Calculated properties

compound; symmetry; functional; remark; Pugh's ductility index (B/G); longitudinal speed of sound [km s⁻¹]; shear sound velocity [km s⁻¹]; Debye velocity [km s⁻¹]; Debye temperature [K]; lower limit of lattice thermal conductivity [W/(m K)]
Sr-Mg-Ag-Al compound SrMg2Ag4Al; No. 166; r2SCAN; metallic, and in good metals electrons carry most of the heat; 2.35; 3.74; 1.95; 2.18; 233; 0.55